| Formula | Space group | Case | Method | Result |
|---|---|---|---|---|
| C7H4Ag2O6S | P-1 | - | r²SCAN+rVV10 | single-crystal elastic constant C44 2.2 GPa; single-crystal elastic constant C55 18.3 GPa; single-crystal elastic constant C66 9.8 GPa; single-crystal elastic constant C14 -1.4 GPa; single-crystal elastic constant C15 -9.0 GPa; single-crystal elastic constant C16 12.0 GPa |
| NbWTe4 | No. 35 | - | HSE06 | computed band gap 0.0 eV |
| Cu2AlBSe4 | I-4 | Se vacancy | r²SCAN with HSE06 band edges | charge-state transition level (2+/0) referenced to the VBM 0.45 eV; charge-state transition level (2+/0) under the CBM 2.19 eV; charge-state transition level (0/-) referenced to the VBM 1.29 eV; charge-state transition level (0/-) under the CBM 1.34 eV; charge-state transition level (-/2-) referenced to the VBM 1.87 eV; charge-state transition level (-/2-) under the CBM 0.77 eV |
| ordered Ga0.5Al0.5P | No. 31 | - | PBEsol | softest optical mode frequency at q = 0 (negative if unstable) 80.87 cm^-1; lattice thermal conductivity at room temperature, averaged over x, y and z 41.16 W/(m·K); orientation-averaged phonon thermal conductivity at room temperature for isotopically pure material 42.04 W/(m·K) |
| AgCuIn2Te2Se2 | C2 | (110) surface, ending in Te over In, from the bulk band edges | HSE06 | conduction band minimum below the vacuum level 4.6 eV |
| CdPb5Se6 | No. 12 | - | PET-MAD-S 1.6 (machine-learned potential) | softest optical mode frequency at q = 0 (negative if unstable) 32.79 cm^-1 |
| RbPH2Cl8 | No. 2 | - | r²SCAN+rVV10 shifted to the HSE06 gap | absorption threshold for vertical transitions at α = 1 μm⁻¹ 3.54 eV; computed E_onset − Eg 0.20 eV; absorption threshold for vertical transitions at α = 10 μm⁻¹ 4.18 eV; 589 nm absorption coefficient due to k-conserving transitions 0.00 per μm; limiting efficiency of a 0.5-micrometre-thick solar cell based on the direct absorption spectrum 1.0 % |
| ZnBa2Sb2 | No. 72 | - | HSE06 | computed smallest direct gap 0.99 eV; computed Eg^SOC 0.57 eV; computed spin-orbit-corrected direct band-gap energy 0.79 eV |
| CuSeO3 | No. 14 | - | r²SCAN+rVV10 | nearest-neighbour Se–O distance 1.69 Å; nearest-neighbour Cu–O distance 1.90 Å |
| Sn2AuAg3 | No. 164 | - | PET-OMat-S (machine-learned potential) | softest optical mode frequency at q = 0 (negative if unstable) 14.53 cm^-1 |
| TiNa2Sb2S6 | No. 12 | - | r2SCAN | effective electron mass in the a direction 2.2 m0; me*[010] 3.1 m0; out-of-plane (⊥ ab) electron effective mass m* 20 m0 |
| PtMg2Ge2 | No. 12 | - | r2SCAN | average QTAIM atomic volume of Mg 6.4 Å^3; average QTAIM atomic volume of Pt 28.9 Å^3; average QTAIM atomic volume of Ge 24.6 Å^3 |
| SnPbRb2Br6 | No. 14 | - | r²SCAN+rVV10 | electric field gradient Vzz at Sn 1.28 ×10²¹ V/m²; Sn-site field-gradient asymmetry parameter 0.33 |
| Ni3Pd3Co4 | No. 156 | -2% strain applied along the [11-20] axis | SevenNet-l3i5 (machine-learned potential) | strain energy per atom 3.363 meV per atom; axial stress under uniaxial loading (tensile positive) -4.524 GPa |
| ordered Zr0.25Ti0.75 | No. 63 | - | r2SCAN | Drude plasma energy ħΩ_p 3.49 eV; RMS Fermi velocity 3.28 ×10⁵ m/s; ρλ 14.0 ×10⁻¹⁶ Ω m²; minimum plasma frequency 3.39 eV; ħω_p (max) 3.61 eV; product of resistivity and electron mean free path along the most favourable axis 12.1 ×10⁻¹⁶ Ω m² |
| GaMg | No. 88 | - | r2SCAN | phonon energy ħω below which 50% of the resistivity ρ(77 K) arises 9.4 meV |